Calculated properties

When SnCaN2 (I-42d) is calculated with r2SCAN+rVV10, the relative total energy ΔE in the α-NaFeO2 structure is -75 meV per atom.